First-principles data

Calculations on a Zn antisite on the Cd site in cubic ordered Cd0.25Zn0.75S [P-43m] (in the growth that favours it most) with r²SCAN with HSE06 band edges (remark: Its formation energy is below zero at every Fermi level, so either the crystal takes up this defect in bulk, or a competing phase that would limit it isn't listed) yield a formation energy in the +2 charge state with the Fermi level at the valence band maximum of 0.52 eV and a formation energy in the 0 charge state with the Fermi level at the valence band maximum of -0.14 eV. Calculations on Sr replacing Ag in triclinic Ag3Cu3P2S8 [P1] (site 1a at 0 0 0, in the growth that favours it most) with r²SCAN with HSE06 band edges (remark: further charges may be stable) yield a formation energy in the +1 charge state with the Fermi level at the valence band maximum of 0.56 eV and a formation energy in the -1 charge state with the Fermi level at the valence band maximum of 4.04 eV. Calculations on Bi vacancy in BiInS3 [Pnma] (in the growth that favours it most) with r²SCAN+rVV10 with HSE06 band edges (remark: further charges may be stable) yield a formation energy in the -3 charge state with the Fermi level at the valence band maximum of 5.56 eV. With r²SCAN with HSE06 band edges, we obtain for P on Si's site in AgGaSiS4 [I-4] (in the growth that favours it most) (remark: further charges may be stable) a formation energy in the +1 charge state with the Fermi level at the valence band maximum of -0.87 eV, a formation energy in the 0 charge state with the Fermi level at the valence band maximum of 1.43 eV, a formation energy in the -1 charge state with the Fermi level at the valence band maximum of 3.60 eV, a formation energy in the -2 charge state with the Fermi level at the valence band maximum of 7.33 eV and a formation energy in the -3 charge state with the Fermi level at the valence band maximum of 10.84 eV. With r²SCAN with HSE06 band edges, we obtain for a vacancy on the S sublattice in stannite copper zinc germanium sulfide (in the growth that favours it most) a formation energy in the 0 charge state with the Fermi level at the valence band maximum of 1.75 eV, a formation energy in the -1 charge state with the Fermi level at the valence band maximum of 3.78 eV, a formation energy in the -2 charge state with the Fermi level at the valence band maximum of 5.14 eV and a formation energy in the -3 charge state with the Fermi level at the valence band maximum of 7.24 eV. Calculations on Se vacancy in In2GeSe [I-42d] (in the growth that favours it most) with r²SCAN+rVV10 with HSE06 band edges yield a formation energy in the +2 charge state with the Fermi level at the valence band maximum of 1.08 eV, a formation energy in the 0 charge state with the Fermi level at the valence band maximum of 1.52 eV, a formation energy in the -1 charge state with the Fermi level at the valence band maximum of 2.59 eV and a formation energy in the -2 charge state with the Fermi level at the valence band maximum of 3.09 eV. With r²SCAN+rVV10 with HSE06 band edges, we obtain for F replacing Se in triclinic ScPSe3S [P-1] (site 2i at 0.12 0.54 0.79, in the growth that favours it most) a formation energy in the +1 charge state with the Fermi level at the valence band maximum of 0.37 eV, a formation energy in the 0 charge state with the Fermi level at the valence band maximum of 1.39 eV and a formation energy in the -1 charge state with the Fermi level at the valence band maximum of 2.51 eV. With r²SCAN+rVV10 with HSE06 band edges, we obtain for Mo replacing W in 2H-tungsten ditelluride [P6_3/mmc] (in the growth that favours it most) (remark: further charges may be stable) a formation energy in the 0 charge state with the Fermi level at the valence band maximum of 0.01 eV. With r²SCAN with HSE06 band edges, we obtain for a native S interstitial in orthorhombic KNaS [Pnma] (in the growth that favours it most) (remark: further charges may be stable) a formation energy in the +1 charge state with the Fermi level at the valence band maximum of 1.06 eV, a formation energy in the 0 charge state with the Fermi level at the valence band maximum of 0.93 eV, a formation energy in the -1 charge state with the Fermi level at the valence band maximum of 3.87 eV and a formation energy in the -2 charge state with the Fermi level at the valence band maximum of 7.62 eV. With r²SCAN with HSE06 band edges, we obtain for Mn replacing Be in cubic BeTe (beryllium telluride) [F-43m] (in the growth that favours it most) a formation energy in the -1 charge state with the Fermi level at the valence band maximum of 3.23 eV and a formation energy in the -2 charge state with the Fermi level at the valence band maximum of 6.77 eV. With r²SCAN with HSE06 band edges, we obtain for a vanadium antisite on the Zn site in orthorhombic ZnV2O6 (zinc metavanadate) [Pbcn] (in the growth that favours it most) (remark: further charges may be stable) a formation energy in the +3 charge state with the Fermi level at the valence band maximum of -6.26 eV, a formation energy in the +2 charge state with the Fermi level at the valence band maximum of -4.30 eV, a formation energy in the +1 charge state with the Fermi level at the valence band maximum of -2.07 eV, a formation energy in the 0 charge state with the Fermi level at the valence band maximum of 0.52 eV, a formation energy in the -1 charge state with the Fermi level at the valence band maximum of 3.47 eV and a formation energy in the -3 charge state with the Fermi level at the valence band maximum of 9.79 eV. With r²SCAN with HSE06 band edges, we obtain for Cl on O's site in tetragonal zircon BiVO4 [I41/amd] (in the growth that favours it most) (remark: further charges may be stable) a formation energy in the +1 charge state with the Fermi level at the valence band maximum of -0.44 eV and a formation energy in the 0 charge state with the Fermi level at the valence band maximum of 2.21 eV. Calculations on Y vacancy in YOF [Pnma] (in the growth that favours it most) with r²SCAN with HSE06 band edges (remark: further charges may be stable) yield a formation energy in the -3 charge state with the Fermi level at the valence band maximum of 11.69 eV. Calculations on Li replacing Sr in monoclinic SrSiN2 [P2_1/c] (in the growth that favours it most) with r²SCAN with HSE06 band edges (remark: further charges may be stable) yield a formation energy in the 0 charge state with the Fermi level at the valence band maximum of 2.47 eV and a formation energy in the -1 charge state with the Fermi level at the valence band maximum of 2.97 eV. Calculations on a vacancy on the P sublattice in rhombohedral CuAlP2Se6 [R3] (site 3a at 0 0 0.78, in the growth that favours it most) with r²SCAN+rVV10 with HSE06 band edges yield a formation energy in the +1 charge state with the Fermi level at the valence band maximum of 0.37 eV and a formation energy in the -2 charge state with the Fermi level at the valence band maximum of 4.50 eV. Calculations on F on O's site in Pb2NbO2(SeO3)2Cl [P21] (site 2a at 0.33 0.51 0.76, in the growth that favours it most) with r²SCAN with HSE06 band edges (remark: further charges may be stable) yield a formation energy in the +1 charge state with the Fermi level at the valence band maximum of -1.79 eV. With r²SCAN with HSE06 band edges, we obtain for a native Al interstitial in tetragonal AlTaO4 (aluminum tantalate) [I4_1md] (in the growth that favours it most) (remark: further charges may be stable) a formation energy in the +3 charge state with the Fermi level at the valence band maximum of -7.91 eV and a formation energy in the +2 charge state with the Fermi level at the valence band maximum of -4.42 eV. With r²SCAN with HSE06 band edges, we obtain for a vacancy on the W sublattice in monoclinic YWN3 [P2_1/m] (in equilibrium with the phases into which the crystal would decompose) a formation energy in the -3 charge state with the Fermi level at the valence band maximum of 13.10 eV and a formation energy in the -4 charge state with the Fermi level at the valence band maximum of 15.72 eV. With r²SCAN with HSE06 band edges, we obtain for Ti vacancy in Lu2Ti4O11 [C2/c] (site 8f at 0.03 0.48 0.4, in the growth that favours it most) a formation energy in the +2 charge state with the Fermi level at the valence band maximum of 3.52 eV, a formation energy in the +1 charge state with the Fermi level at the valence band maximum of 4.72 eV, a formation energy in the 0 charge state with the Fermi level at the valence band maximum of 5.94 eV, a formation energy in the -1 charge state with the Fermi level at the valence band maximum of 7.57 eV, a formation energy in the -2 charge state with the Fermi level at the valence band maximum of 9.57 eV and a formation energy in the -3 charge state with the Fermi level at the valence band maximum of 11.94 eV. Calculations on a S antisite on the Si site in monoclinic Ge2SiS4 [P2_1/c] (in the growth that favours it most) with r²SCAN+rVV10 with HSE06 band edges yield a formation energy in the +2 charge state with the Fermi level at the valence band maximum of 1.29 eV, a formation energy in the +1 charge state with the Fermi level at the valence band maximum of 2.59 eV, a formation energy in the 0 charge state with the Fermi level at the valence band maximum of 3.02 eV, a formation energy in the -1 charge state with the Fermi level at the valence band maximum of 4.15 eV and a formation energy in the -2 charge state with the Fermi level at the valence band maximum of 5.83 eV. With r²SCAN with HSE06 band edges, we obtain for Li replacing Be in cubic Zn3BeSe4 [P-43m] (in the growth that favours it most) (remark: further charges may be stable) a formation energy in the +1 charge state with the Fermi level at the valence band maximum of 1.65 eV, a formation energy in the 0 charge state with the Fermi level at the valence band maximum of 0.98 eV and a formation energy in the -1 charge state with the Fermi level at the valence band maximum of 1.15 eV. With r²SCAN with HSE06 band edges, we obtain for an Ag antisite on the Mg site in maricite-type AgMgVO4 (in equilibrium with the phases into which the crystal would decompose) a formation energy in the 0 charge state with the Fermi level at the valence band maximum of 0.55 eV and a formation energy in the -1 charge state with the Fermi level at the valence band maximum of 1.82 eV. Calculations on a vacancy on the Ti sublattice in monoclinic La2Ti2SiO9 [C2/m] (site 4g at 0 0.24 0, in the growth that favours it most) with r²SCAN with HSE06 band edges yield a formation energy in the +4 charge state with the Fermi level at the valence band maximum of 3.63 eV, a formation energy in the +3 charge state with the Fermi level at the valence band maximum of 3.54 eV, a formation energy in the +2 charge state with the Fermi level at the valence band maximum of 3.74 eV, a formation energy in the +1 charge state with the Fermi level at the valence band maximum of 4.78 eV, a formation energy in the 0 charge state with the Fermi level at the valence band maximum of 6.17 eV and a formation energy in the -1 charge state with the Fermi level at the valence band maximum of 7.48 eV. With r²SCAN+rVV10 with HSE06 band edges, we obtain for Re on W's site in W2MoSe2S4 [P-6m2] (in the growth that favours it most) (remark: further charges may be stable) a formation energy in the +1 charge state with the Fermi level at the valence band maximum of 0.25 eV and a formation energy in the -1 charge state with the Fermi level at the valence band maximum of 2.62 eV. With r²SCAN+rVV10 with HSE06 band edges, we obtain for a vacancy on the Ge sublattice in monoclinic Sr2AlGeP [P2_1/m] (in the growth that favours it most) (remark: further charges may be stable) a formation energy in the +4 charge state with the Fermi level at the valence band maximum of 2.44 eV, a formation energy in the +3 charge state with the Fermi level at the valence band maximum of 1.94 eV, a formation energy in the +2 charge state with the Fermi level at the valence band maximum of 1.53 eV, a formation energy in the +1 charge state with the Fermi level at the valence band maximum of 1.81 eV and a formation energy in the 0 charge state with the Fermi level at the valence band maximum of 2.31 eV. Calculations on an interstitial H atom in orthorhombic Sr5Al2Sb6 [Pnma] (in the growth that favours it most) with r²SCAN+rVV10 with HSE06 band edges (remark: further charges may be stable) yield a formation energy in the +1 charge state with the Fermi level at the valence band maximum of 1.05 eV and a formation energy in the -1 charge state with the Fermi level at the valence band maximum of 1.78 eV. With r²SCAN with HSE06 band edges, we obtain for Al on Mg's site in MgGa2SiAs4 [I-42m] (in the growth that favours it most) a formation energy in the +1 charge state with the Fermi level at the valence band maximum of -0.61 eV and a formation energy in the 0 charge state with the Fermi level at the valence band maximum of 0.93 eV. Calculations on Zr replacing Sc in orthorhombic Sc(TeO3)F [Pnna] (site 4c at 0.25 0 0.18, in the growth that favours it most) with r²SCAN with HSE06 band edges yield a formation energy in the +1 charge state with the Fermi level at the valence band maximum of -2.00 eV, a formation energy in the 0 charge state with the Fermi level at the valence band maximum of 1.26 eV and a formation energy in the -1 charge state with the Fermi level at the valence band maximum of 5.00 eV. Calculations on interstitial Mg in Mg2NbN3 [C2/c] (in the growth that favours it most) with r²SCAN with HSE06 band edges (remark: further charges may be stable) yield a formation energy in the +2 charge state with the Fermi level at the valence band maximum of -0.83 eV. With r²SCAN with HSE06 band edges, we obtain for interstitial As in NbO(AsO4) [P4/n] (in the growth that favours it most) (remark: further charges may be stable) a formation energy in the +5 charge state with the Fermi level at the valence band maximum of -9.62 eV, a formation energy in the +4 charge state with the Fermi level at the valence band maximum of -6.54 eV, a formation energy in the +3 charge state with the Fermi level at the valence band maximum of -4.84 eV and a formation energy in the +1 charge state with the Fermi level at the valence band maximum of 2.19 eV. Calculations on a native B interstitial in orthorhombic RbNa2BO3 [Pmmn] (in the growth that favours it most) with r²SCAN with HSE06 band edges (remark: further charges may be stable) yield a formation energy in the -1 charge state with the Fermi level at the valence band maximum of 8.04 eV. Calculations on Al replacing Ge in monoclinic ordered BeGeAs0.5P1.5 [C2] (in the growth that favours it most) with r²SCAN with HSE06 band edges yield a formation energy in the 0 charge state with the Fermi level at the valence band maximum of 0.81 eV and a formation energy in the -1 charge state with the Fermi level at the valence band maximum of 0.85 eV.